Computed values

## AcPtAl4Si2 (space group P4/mmm)
DFT (r2SCAN) results
CIELAB lightness L*: 78
CIELAB a* (+ red, − green): 0.00
CIELAB b* (+ yellow, − blue): 0.00
chroma in the CIE L*a*b* colour space: 0.00

## tetragonal CaPdAl3 (space group I4mm)
DFT (r2SCAN) results
mean Bader atomic volume of calcium: 14.2 Å³
mean Bader atomic volume of palladium: 33.9 Å³
mean Bader atomic volume of aluminum: 16.7 Å³

## trigonal Rb2Al2Sb2O7 (space group P-3m1)
r2SCAN shifted to the HSE06 gap results
RI at 589 nm (polarization ⊥ c): 1.82
refractive index nc at 589 nm: 1.75

## monoclinic Lu2O2(O2) (space group C2/m)
DD-RSH-CAM with spin-orbit coupling results
calculated DD-RSH-CAM Eg(min. direct) − Eg(fundamental): 0.15 eV

## cubic CaPdAgIn (space group F-43m)
DFT (r2SCAN) results
DOS at the Fermi level: 0.40 per eV per atom

## Li2IrSn (space group F-43m)
the RPA on formation and cohesion (on r2SCAN's orbitals) results
cohesive energy E_coh from ACFDT-RPA: 3.77 eV atom⁻¹

## monoclinic Bi2O3 (space group P21/c)
r2SCAN with HSE06 band edges results
p-type doping limit above the VBM: 0.88 eV
n-type doping limit (E_CBM − EF): 0.98 eV

## monoclinic V4CrFe (space group C2/m)
DFT (r2SCAN) results
remark: metallic, and in good metals electrons carry most of the heat
B/G ratio: 1.56
longitudinal elastic wave velocity (vl): 6.08 km/s
transverse speed of sound: 3.57 km/s
average sound speed v_avg: 3.96 km/s
Debye temperature θD: 508 K
κL,min: 1.4 W/m-K

## trigonal KW3Cl9 (space group P-31m)
r2SCAN+U results
average phonon frequency of the K atoms: 69 cm-1
average phonon frequency of the W atoms: 127 cm-1
average phonon frequency of the Cl atoms: 203 cm-1

## orthorhombic Zr3RuO (space group Cmcm)
DFT (r2SCAN) results
ρλ along the worst axis: 22.5 ×10⁻¹⁶ Ω m²

## monoclinic La2Pt3Al9 (space group C2/c)
DFT (r2SCAN) results
formation energy: -0.9 eV atom⁻¹

## tetragonal CrPd6Te (space group P4/mmm)
DFT (r2SCAN) results
calculated band gap: 0.0 eV

## tetragonal LaYV2O8 (space group I-4m2), at 9 GPa
DFT-PBEsol results
remark: without LO-TO splitting
highest Γ-point phonon frequency: 942 cm-1

## monoclinic AgSnF5 (space group C2/c)
DFT (r2SCAN) results
calculated band gap: 1.8 eV

## orthorhombic Li3BaSr2BiSb2 (space group Amm2)
r2SCAN+rVV10 results
average volume per atom: 30 Å³ per atom

## Sr3Pd2Zn4 (space group C2/m)
DFT (r2SCAN) results
stiffness matrix element C11: 60.4 GPa
stiffness matrix element C12: 33.1 GPa
stiffness matrix element C13: 28.5 GPa
stiffness matrix element C22: 65.2 GPa
stiffness matrix element C23: 42.5 GPa
stiffness matrix element C33: 61.5 GPa

## hexagonal ordered Ba0.5Ca0.5Pd4B (space group P6/mmm)
DFT (r2SCAN) results
zz component of the Ba electric-field-gradient tensor in its principal axis system: 8.41 ×10²¹ V/m²
Ba quadrupolar asymmetry parameter ηQ: 0.00
size of the Ba NMR quadrupolar coupling CQ: 48.0 MHz
highest nuclear quadrupole resonance frequency of barium: 24.0 MHz
zz component of the Ca electric-field-gradient tensor in its principal axis system: 3.17 ×10²¹ V/m²
Ca quadrupolar asymmetry parameter ηQ: 0.00

## monoclinic Ag3Ga3Al2 (space group C2/m)
DFT (r2SCAN) results
CIELAB lightness L*: 87
CIELAB a* (+ red, − green): 0.00
CIELAB b* (+ yellow, − blue): -2
chroma in the CIE L*a*b* colour space: 2

## BiSnSbO6 (space group P-31c), Si on Sb's site
r2SCAN with HSE06 band edges results
remark: further charges may be stable
emission linewidth at room temperature for electron capture by the 0 charge state: 0.73 eV

## Ag(110) (Fm-3m)/CaSnO3(100) (Pnma) interface, fit 3
r2SCAN+rVV10 results
shortest interatomic distance across the interface: 2.31 angstrom
interface dipole potential step ΔV: -0.452 eV

## rhombohedral La2CoGeO6 (space group R-3)
r2SCAN+U results
number of electrons in occupied 5d states per La atom: 1.1
VBM-referenced center of mass of the occupied La 5d partial DOS: -3.22 eV
number of electrons in occupied 4f states per La atom: 0.2
VBM-referenced center of mass of the occupied La 4f partial DOS: -2.37 eV
number of electrons in occupied 3d states per Co atom: 7.2
VBM-referenced center of mass of the occupied Co 3d partial DOS: -2.53 eV

## orthorhombic Ni2PtNpO8 (space group Cmmm)
r2SCAN+U results
formation energy: -1.5 eV atom⁻¹

## rhombohedral Mg3IrO6 (space group R-3)
DFT (r2SCAN) results
density of states effective mass for electrons: 4.9 m0
NC (300 K): 2.7e+20 per cm³
spacing of the two lowest conduction bands in the spin channel of the CBM: 0.00 eV
energy distance to the bottom of the conduction band of opposite spin: 0.15 eV
hole effective mass: 3.2 m0
DOS effective mass m*_DOS (holes): 8.0 m0

## monoclinic Cs2KBP2 (space group C2/m), at 300 K
r2SCAN+rVV10 results
3rd-order/2nd-order force ratio in percent for thermal displacements with classical statistics: 23

## cubic MgF2 (space group Pa-3), at 4 GPa
DFT (r2SCAN) results
lowest q = 0 optical phonon frequency ν_opt (minus sign if imaginary): 124.4 cm-1
average lattice thermal conductivity at room temperature: 12.18 W/m-K
average lattice thermal conductivity of the isotopically pure crystal at room temperature: 12.32 W/m-K
experiment: MgF2 (P42/mnm) at ambient pressure: thermal conductivity = 14.6 W/(m K) (Kodak Irtran 1)

## orthorhombic Pb3CdSSe3 (space group Imm2), +0.5% biaxial strain in the (001) plane
rVV10 results
lowest q = 0 optical phonon frequency ν_opt (minus sign if imaginary): 23.28 cm-1

## triclinic Au2Cu3AgIn8 (space group P1)
MACE-MPA-0 (machine-learned potential) results
Hill shear modulus: 16.81 GPa
aggregate Young's modulus Y (VRH): 46.18 GPa
highest Γ-point phonon frequency of the simulation cell: 160.8 cm-1
ΔH_mix relative to AuAg2In4 (C2/m) and AuCu2In4 (C2/m): 8.196 meV/atom
ν (Hill average): 0.374
longitudinal sound velocity vl (polycrystalline): 3.064 km/s

## rhombohedral CoSnO3 (space group R-3), -1% uniaxial strain along [0001]
DFT-PBEsol results
magnetization M: 0.6 μB per atom

## BaSr3Hf4O12 (space group P4/mmm), on the lattice of BaSr3Ti4O12
DFT (r2SCAN) results
mean nearest-neighbour (NN) spacing: 2.121 angstrom
average distance from the Hf site to its 6 nearest neighbors: 1.965 angstrom

## tetragonal TaPd4Pt4 (space group I4/mmm)
DFT (r2SCAN) results
zz component of the Ta electric-field-gradient tensor in its principal axis system: -6.59 ×10²¹ V/m²
Ta quadrupolar asymmetry parameter ηQ: 0.00
size of the Ta NMR quadrupolar coupling CQ: 505 MHz
highest nuclear quadrupole resonance frequency of tantalum: 108 MHz
zz component of the Pd electric-field-gradient tensor in its principal axis system: 4.02 ×10²¹ V/m²
Pd quadrupolar asymmetry parameter ηQ: 0.44

## crystalline Zr3Lu on amorphous HfSiO4 with 4.5 O/nm² between them
r2SCAN with HSE06 band edges results
remark: a learned potential made the glass; doubtful
barrier height ΦBp: 5.001 eV

## single-layer MoSi2N4/Ru(11-20) interface
r2SCAN+rVV10 results
Wad (unrelaxed): 0.846 J/m^2
sheet-to-surface distance: 2.29 angstrom
WF of the contact: 4.44 eV
shift of the vacuum level caused by the 2D overlayer: -0.875 eV